{"compound": "Ba5IrAu2", "space_group": "C2/c", "method": "r2SCAN meta-GGA", "ħω_p [eV]": 1.38, "root mean square (RMS) electron velocity on the Fermi surface [×10⁵ m/s]": 2.36, "ωp,min [eV]": 1.32, "ħω_p (max) [eV]": 1.48}
{"compound": "Ca3Si8P14", "space_group": "P21/c, no. 14", "system": "silicon vacancy defect (VSi), on the 4e position, fractional coordinates 0.08, 0.19, 0.46", "method": "r2SCAN with HSE06 band edges", "remark": "further charges may be stable", "300 K emission peak width (FWHM) for capture of a CBM electron by the +1 charge state [eV]": 0.28}
{"compound": "amorphous B0.342C0.658:H (27 at.% H, ρ = 2.007 g/cm³)", "method": "r2SCAN+rVV10", "remark": "a learned potential made the glass", "k_min(300 K) in the Cahill-Pohl model [W/m-K]": 1.9, "Cahill–Pohl κ_min(T → ∞) [W/m-K]": 3.3, "longitudinal acoustic velocity [km s⁻¹]": 10.6, "shear wave speed [km s⁻¹]": 5.94}
{"compound": "K2BePo2", "space_group": "Ibam, no. 72", "method": "r2SCAN+rVV10", "average Bader charge of K [e]": 0.78, "average Bader charge of Be [e]": 1.44, "average Bader charge of Po [e]": -1.50}
{"compound": "RbAgSe4", "space_group": "P212121, no. 19", "system": "calculated at 300 K", "method": "r2SCAN+rVV10", "heat-carrier mean free path (median) [nm]": 13, "median phonon group velocity (heat-carrying modes) [km s⁻¹]": 1.3, "median τ of heat-carrying phonons [ps]": 8.9}
{"compound": "Rb2SnW3O12", "space_group": "C2, no. 5", "method": "r2SCAN meta-GGA", "b-axis electron effective mass [m0]": 2.5, "me* at 20° from the ab-plane normal [m0]": 2.5}
{"compound": "Hg2PCl2", "space_group": "C2/m, no. 12", "method": "r2SCAN+rVV10", "dE_g/dP [meV/GPa]": 37.9, "calculated slope of Eg versus the natural logarithm of volume [eV]": -2.15, "calculated change in the smallest direct energy gap per unit volumetric strain [eV]": -4.23, "K [GPa]": 56.7}
{"compound": "Tl3CeF7", "space_group": "Cm, no. 8", "method": "r2SCAN meta-GGA", "electron effective mass for density of states calculations [m0]": 42, "effective density of states for electrons at T = 300 K [cm^-3]": 6.8e+21, "spacing of the two lowest CBs [eV]": 0.10, "hole effective mass [m0]": 3.6, "mh* (DOS) [m0]": 6.9, "effective density of states in the valence band at 300 K [cm^-3]": 4.5e+20}
{"compound": "La9Sn3C2", "space_group": "P-3m1", "method": "r2SCAN meta-GGA", "net spin magnetisation including spin-orbit coupling [μB per formula unit]": 1.76}
{"compound": "ordered Sr0.5Ca0.5N2", "space_group": "C2, no. 5", "method": "HSE03", "density of states within about 0.4 eV of the Fermi energy [states/eV per atom]": 0.382}
{"compound": "ScBi3Ru2O9", "space_group": "C2/m, no. 12", "method": "r2SCAN meta-GGA", "calculated band gap Eg [eV]": 0.00}
{"compound": "Bi(BF4)3", "space_group": "P63/m, no. 176", "method": "r2SCAN meta-GGA", "B quadrupolar coupling constant CQ (absolute value) [MHz]": 1.13, "highest ν_NQR(B) [MHz]": 0.566}
{"compound": "Be2B24C", "space_group": "C222, no. 21", "method": "r2SCAN meta-GGA", "EFG tensor eigenvalue Vzz for C [×10²¹ V/m²]": 0.51, "quadrupole asymmetry parameter for carbon": 0.46}
{"compound": "ScRhGa2 (001)", "space_group": "Cmcm, no. 63", "system": "terminated by Ga over ScRh", "method": "r2SCAN meta-GGA", "vacuum work function [eV]": 4.41}
{"compound": "Er2Co7B3", "space_group": "P6/mmm, no. 191", "method": "r2SCAN meta-GGA", "formation energy from the elements [eV per atom]": -0.36}
{"compound": "Sn3InO", "space_group": "Pm-3m, no. 221", "system": "-2% biaxial strain parallel to (001)", "method": "HSE06 hybrid DFT", "remark": "doubtful", "strain-induced change in total energy [meV per atom]": 6.868}
{"compound": "antiperovskite Co3PdN", "method": "r2SCAN meta-GGA", "D_calc [g/cc]": 9.06}
{"compound": "InTaO4", "space_group": "Cmmm, no. 65", "system": "free holes", "method": "HSE06 with spin–orbit coupling", "maximum PF/τ at 300 K [×10¹⁰ W/(m K² s)]": 5.7, "maximum PF/τ at 600 K [×10¹⁰ W/(m K² s)]": 31, "maximum PF/τ at 900 K [×10¹⁰ W/(m K² s)]": 59}
{"compound": "C9H19NO7", "space_group": "P1, no. 1", "method": "r2SCAN+rVV10", "volume [A^3/atom]": 7.8}
{"compound": "LaScS2", "space_group": "R3m, no. 160", "method": "PET-OMat-S (machine-learned potential)", "lowest zone-centre optic mode frequency (negative when imaginary) [cm⁻¹]": 132.5}
{"compound": "Rb2NaZn2H5C4O14", "space_group": "P21/c, no. 14", "method": "r2SCAN+rVV10", "EFG tensor eigenvalue Vzz for Rb [×10²¹ V/m²]": -4.05, "quadrupole asymmetry parameter for rubidium": 0.87, "Rb quadrupolar coupling constant CQ (absolute value) [MHz]": 13.1, "highest ν_NQR(Rb) [MHz]": 7.30, "EFG tensor eigenvalue Vzz for Na [×10²¹ V/m²]": 1.82, "quadrupole asymmetry parameter for sodium": 0.41}
{"compound": "Y4Al2O9", "space_group": "P21/c, no. 14", "system": "calculated at 600 K", "method": "r2SCAN meta-GGA", "intragranular κ_lat along the a axis (grain size 100 nm) [W/m-K]": 2.0, "κL ∥ b (within one 100 nm grain) [W/m-K]": 1.7, "intragranular κ_lat along the c axis (grain size 100 nm) [W/m-K]": 1.6}
{"compound": "Ca3Ni4In4", "space_group": "I-43m", "system": "(100) surface, ending in 2 Ni over 2 In", "method": "r2SCAN meta-GGA", "vacuum work function [eV]": 4.13}
{"compound": "MnNbRhSe4", "space_group": "Cm, no. 8", "method": "r2SCAN meta-GGA", "highest spin moment in any atom-centred sphere [μB]": 4.22}
{"compound": "Sr2Ta2O5N", "space_group": "P4/mmm, no. 123", "method": "r2SCAN meta-GGA", "intensity reflection coefficient at 450 nm [%]": 9, "intensity reflection coefficient at 550 nm [%]": 6, "intensity reflection coefficient at 633 nm [%]": 3, "intensity reflection coefficient at 650 nm [%]": 5}
{"compound": "Sr6P3O", "space_group": "Cmc21, no. 36", "method": "r2SCAN+rVV10", "average Bader charge of Sr [e]": 1.37, "average Bader charge of P [e]": -2.22, "average Bader charge of O [e]": -1.56}
{"compound": "LiN", "space_group": "Immm, no. 71", "method": "r2SCAN meta-GGA", "closest N–N contact distance [Å]": 1.26, "closest Li–N contact distance [Å]": 2.04}
{"compound": "Ruddlesden-Popper Ba2PbO4", "system": "CB electrons", "method": "r2SCAN with spin–orbit coupling", "thermoelectric power (TEP) at 900 K with doping of 1e+18 per cubic centimetre [μV K⁻¹]": -549, "thermoelectric power (TEP) at 900 K with doping of 1e+19 per cubic centimetre [μV K⁻¹]": -352, "thermoelectric power (TEP) at 900 K with doping of 1e+20 per cubic centimetre [μV K⁻¹]": -173, "thermoelectric power (TEP) at 900 K with doping of 1e+21 per cubic centimetre [μV K⁻¹]": -68}
{"compound": "Mg6In2N", "space_group": "P4/mmm", "method": "r2SCAN meta-GGA", "average Bader charge of Mg [e]": 1.48, "average Bader charge of In [e]": -3.12, "average Bader charge of N [e]": -2.61}
{"compound": "LiMnO4", "space_group": "Cmcm, no. 63", "method": "r2SCAN meta-GGA", "Mn quadrupolar coupling constant CQ (absolute value) [MHz]": 6.60, "highest ν_NQR(Mn) [MHz]": 1.79}
{"compound": "Y2FeIrO7", "space_group": "Imma", "method": "r2SCAN+U", "average Bader charge of Y [e]": 2.26, "average Bader charge of Fe [e]": 1.96, "average Bader charge of Ir [e]": 2.06, "average Bader charge of O [e]": -1.22}
{"compound": "Ga5As2PS3", "space_group": "Pmm2, no. 25", "method": "r2SCAN meta-GGA", "energy above the convex hull [meV per atom]": 17, "atomisation energy per atom [eV per atom]": 3.54, "D_calc [g/cc]": 4.23}